Calculated properties

Crystal	Space group	System	Theory	Remark	Result
NbO2(100) (I4_1/a)/PbSe(110) (Fm-3m) junction	-	-	r2SCAN+rVV10	-	work per unit area to separate the interface into two free surfaces 0.69 J m⁻²; minimum atom–atom distance between film and substrate 2.45 Å
KGeICl2	P2_1/m	-	r2SCAN+rVV10	-	nearest-neighbour Ge–Cl distance 2.31 Å; nearest-neighbour Ge–I distance 2.76 Å; nearest-neighbour K–Cl distance 3.15 Å
HfCs2F6	P-3m1	(0001) surface, Cs-terminated, with 3 F beneath	r2SCAN	-	surface formation energy 0.16 J m⁻²
Cu3WAsSe3	Pma2	-	HSE06	-	theoretical VBM–CBM gap 1.40 eV
ZrHfS2Se2	C2/m	freestanding sheet, 3 monolayers	HSE03	-	theoretical VBM–CBM gap 1.24 eV
ZnRh2	Cm	-	r2SCAN	-	PDOS(E_F) of rhodium 4d orbitals per eV per atom of Rh 1.13; PDOS(E_F) of zinc 3d orbitals per eV per atom of Zn 0.018
MgSn(CO3)2	R-3	-	r2SCAN	-	elastic modulus c11 192 GPa; elastic modulus c12 70.7 GPa; elastic modulus c13 66.2 GPa; elastic modulus c33 94.8 GPa; elastic modulus c44 31.5 GPa; elastic modulus c14 15.5 GPa
SnNi3N	Pm-3m	biaxially strained by -3% in the (111) plane	LAK	-	theoretical VBM–CBM gap 0.00 eV
Si3CGe2	Cm	neutral Si vacancy (V_Si) (site 3 of 3), 36 atoms per supercell, pure elements as reference	r2SCAN	-	E_form 3.30 eV
AlCd2NaSe3S	Cm	-	HSE06	-	theoretical VBM–CBM gap 2.48 eV
SnZnAu2Sr	I-4m2	-	r2SCAN	-	ΔE_f -0.55 eV per atom
a-YSiAlOx (Y:Si:Al = 39:33:28)	-	-	r2SCAN	a learned potential made the glass	static relative permittivity ε_r 10.839
InPtY4	F-43m	-	r2SCAN	-	number of electrons per f.u. not assigned to any atom 0.13
Ti3Se5	C2/c	ε_[010] = +2.4%, uniaxial	GFN1-xTB (tight binding)	-	theoretical VBM–CBM gap 0.00 eV
Ca3O6As	Cmc2_1	-	r2SCAN	-	elastic modulus c44 42.1 GPa; elastic modulus c55 46.5 GPa; elastic modulus c66 19.6 GPa
Mo2SeTe3	Pm	+3% axial strain along [100] at fixed cross-section	rVV10	-	softest optical mode frequency at q = 0 (negative if unstable) 89.39 cm⁻¹
RuNiBaGe2	F222	-	HSEsol	-	density of electronic states g(E) within roughly 0.4 eV on either side of the Fermi level 0.242 states/eV per atom
Ag2Sn3I8	C2/m	-	r2SCAN+rVV10	-	nearest-neighbour Ag–I distance 2.76 Å; nearest-neighbour Sn–I distance 3.15 Å
Sr5Si2N6	C2/c	p-type carriers	r2SCAN+SOC	-	Seebeck coefficient α for a doping density of 1e+18/cm³ at 300 K 564 uV/K; Seebeck coefficient α for a doping density of 1e+19/cm³ at 300 K 366 uV/K; Seebeck coefficient α for a doping density of 1e+20/cm³ at 300 K 175 uV/K
Nb4RuBa3LiO15	Pmc2_1	-	r2SCAN	-	ΔE_f -2.84 eV per atom
ErWC2	Pnma	-	r2SCAN	-	D(E_F) 0.28 per eV per atom
VMnMgS4	Imm2	-	r2SCAN	-	elastic modulus c11 127 GPa; elastic modulus c12 41.4 GPa; elastic modulus c13 65.4 GPa; elastic modulus c22 128 GPa; elastic modulus c23 72.7 GPa; elastic modulus c33 93.5 GPa
AgSbF6	Fm-3m	-	r2SCAN shifted to the HSE06 gap	-	long-wavelength refractive index 1.42; clamped-ion dielectric permittivity ε(∞) 2.03; refractive index at 589 nm 1.44; Abbe coefficient 28; direct-transition absorption onset at α = 1 × 10⁴ cm⁻¹ 3.85 eV; theoretical E_onset − E_g 0.29 eV
Sn4AuK3	Pmmn	absolute temperature 300 K	r2SCAN	-	frequency below which phonons contribute 50% of κ_L in 100 nm grains 25 cm⁻¹; frequency below which phonons contribute 90% of κ_L in 100 nm grains 58 cm⁻¹
AlCo2Si2	P-3m1	(0001) surface	RPBE	-	RPBE adsorption energy of H 0.011 eV; RPBE adsorption energy of CO -0.60 eV; DFT-RPBE adsorption energy of atomic hydrogen minus that of CO 0.61 eV
WS3	P-42_1m	-	PET-OMAD-S (machine-learned potential)	-	volume per atom 25.0 A^3/atom
C11H14ClN3O	P2_1	-	r2SCAN+rVV10 shifted to the HSE06 gap	-	direct-transition absorption onset at α = 1 × 10⁴ cm⁻¹ 4.14 eV; theoretical E_onset − E_g 0.00 eV; direct-transition absorption onset at α = 10 × 10⁴ cm⁻¹ 4.18 eV; optical absorption coefficient for vertical transitions at a wavelength of 589 nm 0.00 per μm; η_max of an ideal 0.5 μm thick solar cell (direct transitions only) 0.0 %
CaY2Ru	-	(110) film, about 10 Å thick (on the ordered crystal's own axes), with Ba for the outermost Ca	vdW-DF3-opt1	-	theoretical VBM–CBM gap 0.00 eV
Fr3TeO3I	P3	-	r2SCANh	-	theoretical minimum direct band gap 4.88 eV; theoretical band gap including spin-orbit coupling 4.56 eV; density 5.09 g/cc; energy above the lowest-energy combination of other phases 44 meV/atom
Al4GaSb3As2	R3m	-	HISS+SOC	-	theoretical VBM–CBM gap 0.60 eV
PdCo2Ti3	P4/mmm	-	r2SCAN	-	PDOS(E_F) of titanium 3d orbitals per eV per atom of Ti 0.98; PDOS(E_F) of cobalt 3d orbitals per eV per atom of Co 0.22; PDOS(E_F) of palladium 4d orbitals per eV per atom of Pd 0.33
Y2Pt4InSi3	P-4m2	-	r2SCAN	-	imaginary part of the interband dielectric function at 0.5 eV 62; imaginary part of the interband dielectric function at 0.75 eV 29; imaginary part of the interband dielectric function at 1 eV 21; imaginary part of the interband dielectric function at 1.25 eV 17; imaginary part of the interband dielectric function at 1.5 eV 12; imaginary part of the interband dielectric function at 2 eV 11